Simulation summary

When Sn7C [P3m1] is calculated with r²SCAN, the cell volume (Z = 1) is 243.2 Å³. When Ni2AlSi2 [P-3m1] is calculated with r²SCAN, the cell volume is 62.55 Å³ and the number of formula units Z is 1. When KCoW2O8 [P-3m1] is calculated with r²SCAN, the cell volume (Z = 1) is 186.4 Å³ and the volume per atom is 15.53 Å³. When monoclinic Ta2Ni3Pt2 [C2/m] is calculated with r²SCAN, the cell volume (Z = 2) is 193.3 Å³. When CsAlH2 [Cmcm] is calculated with HSE, the cell volume is 384.4 Å³ and the number of atoms in the cell is 16. When stillwellite-type strontium borophosphate is calculated with mBEEF, the cell volume (Z = 3) is 283.2 Å³. When KCuSe [R-3c] is calculated with r2SCAN+rVV10, the cell volume (hexagonal axes) is 1529 Å³ and the number of formula units Z is 18. We ran PET-OMat-S+D3(BJ) (machine-learned potential) on TaSbO5 [I4mm] and found that its cell volume (Z = 2) is 261.3 Å³.